When Ca2CuO2F2 (space group I4/mmm) (at 300 K) is calculated with DFT (r2SCAN), the phonon frequency below which 50% of the heat is carried for a grain size of 100 nm is 148 1/cm and the phonon frequency below which 90% of the heat is carried for a grain size of 100 nm is 302 1/cm.

We ran DFT (r2SCAN) on tetragonal La₂TaPt₃Si₄ (space group P4̄m2, #115) and found that its free-carrier plasma energy without interband screening is 3.18 eV, its minimum unscreened plasma energy over polarizations is 1.38 eV, its lowest volume plasmon energy E_p is 16.22 eV, its opaque-surface solar absorptance α_sol is 48 %, its visible transmittance T_vis at a film thickness of 10 nm is 26 % and its energy width ΔE of the hyperbolic window is 0.12 eV.

When the (100) surface plane of monoclinic Pd₄AuSn (space group C2/m, #12) (8.4 Å film) is calculated with r2SCAN+SOC (remark: doubtful: it includes the strain energy of another functional's geometry), the surface energy is 1.48 J/m2.

When G-phase Ti₆Co₁₆Si₇ is calculated with DFT (r2SCAN), the high-frequency edge of the phonon DOS is 505 1/cm, the arithmetic mean of the phonon frequencies is 256 1/cm, the equivalent Debye temperature for the first phonon frequency moment is 492 K, the max. phononic bandgap width is 42 1/cm, the zero-point vibrational energy is 47.7 meV per atom and the constant-volume specific heat capacity at 298 K is 0.442 J g⁻¹ K⁻¹.

When the (001) surface plane of orthorhombic TaRh₂ (space group Cmcm, #63) (7.8 Å film) is calculated with DFT (PBEsol), the average DOS within approximately ±0.2 eV of the Fermi level is 0.796 states/eV per atom.

When electrons in SbO2 (space group Pnna) is calculated with r2SCAN with spin–orbit coupling, the (PF/τ)_max (300 K) is 6.9 ×10¹⁰ W/(m K² s), the (PF/τ)_max (600 K) is 17 ×10¹⁰ W/(m K² s) and the (PF/τ)_max (900 K) is 27 ×10¹⁰ W/(m K² s).

When CsRbO8BrCl (space group R3m) is calculated with SCAN, the absorption edge at α = 10 μm⁻¹ is 5.922 eV, the R at 589 nm is 5.363 %, the refractive index at a wavelength of 589 nm is 1.603, the 589 nm extinction coefficient is 0.000, the refractive index at a wavelength of 193 nm is 1.963 and the 193 nm extinction coefficient is 0.499.

When trigonal TaMo₄VC₃ (space group P3m1, #156) is calculated with DFT (PBEsol), the average DOS within approximately ±0.2 eV of the Fermi level is 0.397 states/eV per atom, the shear modulus (VRH average) is 155.1 GPa, the Hill-averaged Young's modulus is 391.4 GPa, the elastic stiffness constant C11 is 511.2 GPa, the elastic stiffness constant C12 is 134.6 GPa and the elastic stiffness constant C13 is 173.4 GPa.

When triclinic C₅H₁₃KN₂O₉P₂ (space group P1̄, #2) is calculated with r2SCAN+rVV10, the V_zz(K) is -2.54 ×10²¹ V/m², the quadrupole asymmetry parameter for potassium is 0.31, the magnitude of the K quadrupole coupling constant is 3.70 MHz and the highest K NQR frequency is 1.88 MHz.

We ran r2SCAN shifted to the HSE06 gap on orthorhombic La₂UO₆ (space group Immm, #71) and found that its refractive index at 589 nm for light polarized along a is 2.37, its n_b(589 nm) is 2.34 and its c-axis refractive index at 589 nm is 2.38.

We ran hybrid DFT (HSE06) on a H interstitial in triclinic ordered Sb₂Se₀.₇₅S₂.₂₅ (space group P1̄, #2) and found that its trap level E_t − E_v (1−/1+) is 1.17 eV and its trap depth E_c − E_t (1−/1+) is 0.51 eV.

When tetragonal ScZnIn₂ (space group P4/mmm, #123) is calculated with DFT (PBEsol), the average DOS within approximately ±0.2 eV of the Fermi level is 0.324 states/eV per atom, the average electron speed at the Fermi level is 7.854 10⁵ m/s, the shear modulus (VRH average) is 47.37 GPa, the Hill-averaged Young's modulus is 117.7 GPa, the elastic stiffness constant C11 is 132.9 GPa and the elastic stiffness constant C12 is 48.05 GPa.

When TlAgNpS3 (space group Cmcm) is calculated with DFT (r2SCAN), the m_e* is 4.00 m_0.

When orthorhombic ordered BiSb₀.₅As₁.₅ (space group Pmmn, #59) is calculated with r2SCAN+rVV10, the energy width ΔE of the hyperbolic window is 0.00 eV and the average interband ε₂ between 800 and 2500 nm is 181.

We ran DFT (r2SCAN) on monoclinic Ta₆Nb₅ (space group C2/m, #12) and found that its interband ε_2 at 0.5 eV is 51, its interband ε_2 at 0.75 eV is 14, its interband ε_2 at 1 eV is 9.8, its interband ε_2 at 1.25 eV is 10, its interband ε_2 at 1.5 eV is 9.9 and its interband ε_2 at 2 eV is 10.

We ran r2SCAN+rVV10 on Na2AgPaTe4 (space group P2/m) and found that its volume per atom is 30.0 Å^3/atom.

When trigonal ScCu₂GaO₄ (space group P3̄m1, #164) is calculated with rev-vdW-DF2, the m_e* is 0.47 m_0.

We ran r2SCAN+U+rVV10 on triclinic Li₂PbMoCl₈ (space group P1̄, #2) and found that its E above hull is 51 meV per atom, its theoretical density is 3.38 g/cm³ and its heat of formation with spin-orbit effects included is -1.413 eV atom⁻¹.

When tetragonal MnPt₄Ni₅ (space group P4/m, #83) is calculated with BLYP, the average DOS within approximately ±0.4 eV of the Fermi level is 1.284 states/eV per atom, the spin polarisation near the Fermi level is -22.06 % and the maximum local spin moment is 3.257 Bohr magnetons.

When Y2Rh3ZnSi4 (space group P-4m2) is calculated with DFT (r2SCAN), the intensity reflection coefficient at 450 nm is 39 %, the intensity reflection coefficient at 550 nm is 44 %, the intensity reflection coefficient at 633 nm is 55 % and the intensity reflection coefficient at 650 nm is 56 %.

We ran r2SCAN+rVV10 on triclinic TlTcHBr₆ (space group P1, #1) and found that its antiferromagnetic-to-paramagnetic transition temperature is 15 K, its mean-field ordering temperature is 23 K, its Curie–Weiss θ is -40 K, its spin wave (SW) bandwidth W_SW is 5.5 meV, its maximum spin-wave velocity is 3.6 km s⁻¹ and its minimum spin-wave velocity is 1.5 km s⁻¹.

We ran DFT (r2SCAN) on orthorhombic ZnMnSnSe₄ (space group Imma, #74) and found that its V_zz(Zn) is -2.31 ×10²¹ V/m², its quadrupole asymmetry parameter for zinc is 0.93, its magnitude of the Zn quadrupole coupling constant is 6.81 MHz, its highest Zn NQR frequency is 1.82 MHz, its V_zz(Mn) is 1.17 ×10²¹ V/m² and its quadrupole asymmetry parameter for manganese is 0.44.

When tetragonal C₁₆H₈O₁₀V₂ (space group I4₁22, #98) is calculated with r2SCAN+rVV10, the average Bader charge of V is 2.04 e, the average Bader charge of H is 0.21 e, the average Bader charge of C is 0.42 e and the average Bader charge of O is -1.24 e.

We ran DFT (r2SCAN) on monoclinic Sr₂Zn₂Ga (space group C2/m, #12) and found that its B_0 is 33 GPa.